Calculated properties

BaSrZnP₂ (space group Cmc2₁), hole transport | r²SCAN + SOC (remark: The undoped crystal's own electrons and holes change the coefficient by 10 μV/K or more up to 10¹⁸ per cm³ at 900 K, and the second set's often at heavier doping and lower temperature too. Those values hang on the gap, and on giving electrons and holes the same relaxation time. r2SCAN usually makes a gap too narrow. HSE06 gives these bands a gap of 1.28 eV) | Seebeck coefficient at 600 K (doping 1e+18 per cm³): 555 μV/K | Seebeck coefficient at 600 K (doping 1e+19 per cm³): 361 μV/K | Seebeck coefficient at 600 K (doping 1e+20 per cm³): 196 μV/K | Seebeck coefficient at 600 K (doping 1e+21 per cm³): 85 μV/K
cristobalite-type PON (space group I2₁2₁2₁), hole transport | HSE06 + SOC | Seebeck coefficient at 600 K (doping 1e+18 per cm³): 683 μV/K | Seebeck coefficient at 600 K (doping 1e+19 per cm³): 485 μV/K | Seebeck coefficient at 600 K (doping 1e+20 per cm³): 290 μV/K | Seebeck coefficient at 600 K (doping 1e+21 per cm³): 123 μV/K
Zr3N4 (space group Fd-3m), electrons | HSE06 + SOC | Seebeck coefficient at 600 K (doping 1e+18 per cm³): -516 μV/K | Seebeck coefficient at 600 K (doping 1e+19 per cm³): -320 μV/K | Seebeck coefficient at 600 K (doping 1e+20 per cm³): -143 μV/K
RbSc₃F₁₀ (space group Pmma), electron carriers | HSE06 + SOC | Seebeck coefficient at 600 K (doping 1e+18 per cm³): -768 μV/K | Seebeck coefficient at 600 K (doping 1e+19 per cm³): -569 μV/K | Seebeck coefficient at 600 K (doping 1e+20 per cm³): -373 μV/K | Seebeck coefficient at 600 K (doping 1e+21 per cm³): -188 μV/K